Calculated properties

Q: What does HSE06 hybrid DFT give for GeIrNb (P-6m2, no. 187)?
A: The unit cell volume is 45.68 Å³, the number of atoms in the cell is 3 and the volume per atom is 15.23 Å³.

Task: estimate the DFT (PBEsol) result for Au₃BaMg₂ (P4/mmm, no. 123).
Answer: cell volume 125.7 Å³, number of atoms in the cell 6 and volume per atom 20.95 Å³

Task: estimate the optPBE-vdW result for RbHS (R3m).
Answer: volume of the conventional unit cell (hexagonal axes) 240.4 Å³ and number of atoms in the cell 9

Q: What does PET-OMat-S (machine-learned potential) give for GaInN₂ (P3m1, no. 156)?
A: The unit cell volume is 55.63 Å³ and the number of atoms in the cell is 4.

Task: estimate the r2SCAN meta-GGA result for Cd₂HgSeTe₂ (P1, no. 1).
Answer: unit cell volume 198.7 Å³ and number of atoms in the cell 6

Q: What does DFT (PBEsol) give for InGa2AlP4 (C2)?
A: The volume of the unit cell (16 atoms) is 343.2 Å³ and the volume per atom is 21.45 Å³.

Q: What does PET-OMAD-S (machine-learned potential) give for Cu₂HfS₄Zn (P-42m, no. 111)?
A: The unit cell volume (Z = 1) is 153.6 Å³.

Task: estimate the DFT (PBE) result for B₂BaZn₂ (I4/mmm, no. 139).
Answer: unit cell volume 173.6 Å³ and number of atoms in the cell 10

Task: estimate the r2SCAN meta-GGA result for InLaSe₂ (R3m, no. 160).
Answer: unit-cell volume (hexagonal axes, Z = 3) 388.0 Å³

Task: estimate the r2SCAN meta-GGA result for BeIn2S4 (I-42m).
Answer: unit cell volume 319.6 Å³ and number of formula units Z 2

Q: What does r²SCAN+rVV10 give for rhombohedral graphite (C) (R-3m)?
A: The unit cell volume (hexagonal axes, 6 atoms) is 52.44 Å³ and the volume per atom is 8.740 Å³.

Task: estimate the r2SCAN meta-GGA result for YNiHgSi2 (I-4m2).
Answer: cell volume V 172.7 Å³ and number of formula units Z 2

Task: estimate the r2SCAN meta-GGA result for Ge₂Ir₄O₃ (R-3m, no. 166).
Answer: cell volume (hexagonal axes, 54 atoms) 878.0 Å³ and volume per atom 16.26 Å³

Q: What does r2SCAN meta-GGA give for MgRh₃Sb₃V₂ (Cc, no. 9)?
A: The cell volume V is 670.7 Å³ and the number of formula units Z is 4.

Q: What does r2SCAN meta-GGA give for PdSn₂ (I4₁/acd, no. 142)?
A: The conventional cell volume (Z = 16) is 1052 Å³ and the volume per atom is 21.91 Å³.

Task: estimate the r2SCAN meta-GGA result for In5Sn (R32) (remark: doubtful: it relaxed to a cell whose proportions differ from the given one's by over 8%).
Answer: cell volume V (hexagonal axes) 479.9 Å³ and number of formula units Z 3

Q: What does r2SCAN meta-GGA give for BPd₃ (Pnma, no. 62)?
A: The cell volume (16 atoms) is 203.4 Å³ and the volume per atom is 12.71 Å³.

Task: estimate the r2SCAN meta-GGA result for BaGa₂O₆Ti (R3m, no. 160).
Answer: conventional cell volume (hexagonal axes) 2820 Å³ and number of formula units Z 24

Task: estimate the r2SCAN meta-GGA result for LiPtScSn (F-43m, no. 216).
Answer: unit cell volume 272.9 Å³ and number of formula units Z 4

Q: What does PET-MAD-S 1.6 (machine-learned potential) give for BeK₂Se₃SiTe (P1, no. 1)?
A: The cell volume V is 222.5 Å³ and the number of atoms in the cell is 8.

Q: What does SevenNet-0 (machine-learned potential) give for Ti4C3O (R-3m)?
A: The volume of the conventional unit cell (hexagonal axes, Z = 3) is 243.4 Å³.

Task: estimate the DFT-LDA result for CaCuO₇P₂ (P2₁/c, no. 14).
Answer: volume of the unit cell (Z = 4) 492.8 Å³

Task: estimate the DFT (PBEsol) result for GaIn₃Sb₄ (Cm, no. 8).
Answer: unit cell volume 528.9 Å³, number of formula units Z 2 and volume per atom 33.05 Å³

Q: What does HSE06 hybrid DFT give for tetragonal barium dioxide?
A: The cell volume is 99.30 Å³ and the number of formula units Z is 2.

Q: What does r2SCAN meta-GGA give for germanium(IV) oxide (GeO₂) (C2/m, no. 12)?
A: The volume of the conventional unit cell (Z = 24) is 1552 Å³ and the volume per atom is 21.55 Å³.

Task: estimate the DFT (PBEsol) result for AlIn₅N₆ (P31m, no. 157).
Answer: volume of the unit cell 174.0 Å³, number of formula units Z 1 and volume per atom 14.50 Å³

Q: What does r²SCAN+rVV10 give for Ag₃NaTe₄Ti (P-43m, no. 215)?
A: The cell volume (Z = 1) is 278.6 Å³.

Task: estimate the r2SCAN meta-GGA result for Ag2HgI2Br2 (C2).
Answer: volume of the conventional unit cell (14 atoms) 491.4 Å³ and volume per atom 35.10 Å³

Task: estimate the r2SCAN meta-GGA result for Ca₇O₁₆ReZr₄ (P1, no. 1).
Answer: volume of the conventional unit cell 371.3 Å³, number of atoms in the cell 28 and volume per atom 13.26 Å³

Task: estimate the DFT (PBEsol) result for Ta₅W₄ (P-3m1, no. 164).
Answer: unit-cell volume (9 atoms) 149.8 Å³

Q: What does PET-OMat-S (machine-learned potential) give for V4Pd5Pt3 (C2)?
A: The cell volume (Z = 2) is 349.1 Å³ and the volume per atom is 14.54 Å³.

Q: What does DFT (PBE) give for ErIrPtSi₂ (P4/nmm, no. 129)?
A: The volume of the conventional unit cell (10 atoms) is 170.3 Å³.